HSE06+SOC predicts that mobile electrons in BaMg₂Al₂N₄ [Cm, monoclinic] has a Seebeck coefficient α for a doping density of 1e+18/cm³ at 600 K of -593 uV/K, a Seebeck coefficient α for a doping density of 1e+19/cm³ at 600 K of -396 uV/K, a Seebeck coefficient α for a doping density of 1e+20/cm³ at 600 K of -207 uV/K and a Seebeck coefficient α for a doping density of 1e+21/cm³ at 600 K of -70 uV/K.
r2SCAN+SOC predicts that holes in Zr3SiO8 [I-42m] has a Seebeck coefficient α for a doping density of 1e+18/cm³ at 600 K of 821 uV/K, a Seebeck coefficient α for a doping density of 1e+19/cm³ at 600 K of 622 uV/K, a Seebeck coefficient α for a doping density of 1e+20/cm³ at 600 K of 425 uV/K and a Seebeck coefficient α for a doping density of 1e+21/cm³ at 600 K of 231 uV/K.
r2SCAN+SOC gives mobile electrons in ordered BeGe₀.₅Si₀.₅As₂ [I4̄, tetragonal] (remark: The undoped crystal's own electrons and holes change the coefficient by 10 μV/K or more up to 10¹⁸ per cm³ at 900 K, and the second set's often at heavier doping and lower temperature too. Those values hang on the gap, and on giving electrons and holes the same relaxation time. r2SCAN usually makes a gap too narrow. HSE06 gives these bands a gap of 1.15 eV) a Seebeck coefficient α for a doping density of 1e+18/cm³ at 600 K of -445 uV/K, a Seebeck coefficient α for a doping density of 1e+19/cm³ at 600 K of -253 uV/K and a Seebeck coefficient α for a doping density of 1e+20/cm³ at 600 K of -102 uV/K.
HSE06+SOC gives mobile electrons in calcium peroxide (CaO₂) [Immm, orthorhombic] a Seebeck coefficient α for a doping density of 1e+18/cm³ at 600 K of -655 uV/K, a Seebeck coefficient α for a doping density of 1e+19/cm³ at 600 K of -457 uV/K, a Seebeck coefficient α for a doping density of 1e+20/cm³ at 600 K of -264 uV/K and a Seebeck coefficient α for a doping density of 1e+21/cm³ at 600 K of -105 uV/K.
HSE06+SOC predicts that mobile electrons in strontium trisulfide (SrS₃) [P4̄2₁m, tetragonal] has a Seebeck coefficient α for a doping density of 1e+18/cm³ at 600 K of -626 uV/K, a Seebeck coefficient α for a doping density of 1e+19/cm³ at 600 K of -429 uV/K, a Seebeck coefficient α for a doping density of 1e+20/cm³ at 600 K of -245 uV/K and a Seebeck coefficient α for a doping density of 1e+21/cm³ at 600 K of -116 uV/K.
HSE06+SOC predicts that electrons in BiF5 [I4/m] has a Seebeck coefficient α for a doping density of 1e+18/cm³ at 600 K of -577 uV/K, a Seebeck coefficient α for a doping density of 1e+19/cm³ at 600 K of -380 uV/K, a Seebeck coefficient α for a doping density of 1e+20/cm³ at 600 K of -192 uV/K and a Seebeck coefficient α for a doping density of 1e+21/cm³ at 600 K of -62 uV/K.
HSE06+SOC gives mobile electrons in Ba₆Ge₂NF [P2₁/c, monoclinic] a Seebeck coefficient α for a doping density of 1e+18/cm³ at 600 K of -522 uV/K, a Seebeck coefficient α for a doping density of 1e+19/cm³ at 600 K of -330 uV/K, a Seebeck coefficient α for a doping density of 1e+20/cm³ at 600 K of -161 uV/K and a Seebeck coefficient α for a doping density of 1e+21/cm³ at 600 K of -71 uV/K.
HSE06+SOC gives holes in Cs4CaMg3F12 [R-3m] (remark: The holes are so heavy that they may hop rather than move in bands, which the calculation assumes) a Seebeck coefficient α for a doping density of 1e+18/cm³ at 600 K of 844 uV/K, a Seebeck coefficient α for a doping density of 1e+19/cm³ at 600 K of 645 uV/K, a Seebeck coefficient α for a doping density of 1e+20/cm³ at 600 K of 447 uV/K and a Seebeck coefficient α for a doping density of 1e+21/cm³ at 600 K of 247 uV/K.
HSE06+SOC gives mobile electrons in CsCl-type calcium oxide a Seebeck coefficient α for a doping density of 1e+18/cm³ at 600 K of -614 uV/K, a Seebeck coefficient α for a doping density of 1e+19/cm³ at 600 K of -417 uV/K, a Seebeck coefficient α for a doping density of 1e+20/cm³ at 600 K of -226 uV/K and a Seebeck coefficient α for a doping density of 1e+21/cm³ at 600 K of -77 uV/K.
r2SCAN+SOC gives holes in SmPdAs [P63mc] (remark: The undoped crystal's own electrons and holes change the coefficient by 10 μV/K or more up to 10²⁰ per cm³ at 300 K, up to 10²⁰ at 600 K and up to 10²¹ at 900 K, and the second set's often at heavier doping and lower temperature too. Those values, of which some even have their sign reversed, hang on the overlap, and on giving electrons and holes the same relaxation time. r2SCAN can close a real gap. In the DFT code and without spin-orbit coupling, HSE06 gives these bands no gap) a Seebeck coefficient α for a doping density of 1e+18/cm³ at 600 K of -12 uV/K, a Seebeck coefficient α for a doping density of 1e+19/cm³ at 600 K of -12 uV/K, a Seebeck coefficient α for a doping density of 1e+20/cm³ at 600 K of -6 uV/K and a Seebeck coefficient α for a doping density of 1e+21/cm³ at 600 K of 30 uV/K.
r2SCAN+SOC gives mobile electrons in double perovskite Ca₂InNbO₆ a Seebeck coefficient α for a doping density of 1e+18/cm³ at 600 K of -655 uV/K, a Seebeck coefficient α for a doping density of 1e+19/cm³ at 600 K of -458 uV/K, a Seebeck coefficient α for a doping density of 1e+20/cm³ at 600 K of -270 uV/K and a Seebeck coefficient α for a doping density of 1e+21/cm³ at 600 K of -119 uV/K.
HSE06+SOC predicts that electrons in pyrite-type PtBi2 [Pa-3] has a Seebeck coefficient α for a doping density of 1e+18/cm³ at 600 K of 13 uV/K, a Seebeck coefficient α for a doping density of 1e+19/cm³ at 600 K of 13 uV/K, a Seebeck coefficient α for a doping density of 1e+20/cm³ at 600 K of 10 uV/K and a Seebeck coefficient α for a doping density of 1e+21/cm³ at 600 K of -25 uV/K.
HSE06+SOC gives mobile electrons in ordered Hg₀.₅Cd₀.₅Te [P4̄m2, tetragonal] a Seebeck coefficient α for a doping density of 1e+18/cm³ at 600 K of -210 uV/K and a Seebeck coefficient α for a doping density of 1e+19/cm³ at 600 K of -83 uV/K.
HSE06+SOC gives mobile electrons in magnesium nitrate (Mg(NO₃)₂) [Pa3̄, cubic] (remark: The electrons are so heavy that they may hop rather than move in bands, which the calculation assumes) a Seebeck coefficient α for a doping density of 1e+18/cm³ at 600 K of -879 uV/K, a Seebeck coefficient α for a doping density of 1e+19/cm³ at 600 K of -680 uV/K, a Seebeck coefficient α for a doping density of 1e+20/cm³ at 600 K of -482 uV/K and a Seebeck coefficient α for a doping density of 1e+21/cm³ at 600 K of -282 uV/K.
r2SCAN+SOC predicts that mobile electrons in jeremejevite Al₆(BO₃)₅F₃ has a Seebeck coefficient α for a doping density of 1e+18/cm³ at 600 K of -518 uV/K, a Seebeck coefficient α for a doping density of 1e+19/cm³ at 600 K of -322 uV/K and a Seebeck coefficient α for a doping density of 1e+20/cm³ at 600 K of -142 uV/K.
r2SCAN+SOC predicts that holes in MgZn3S4 [Pm] has a Seebeck coefficient α for a doping density of 1e+18/cm³ at 600 K of 692 uV/K, a Seebeck coefficient α for a doping density of 1e+19/cm³ at 600 K of 494 uV/K, a Seebeck coefficient α for a doping density of 1e+20/cm³ at 600 K of 301 uV/K and a Seebeck coefficient α for a doping density of 1e+21/cm³ at 600 K of 132 uV/K.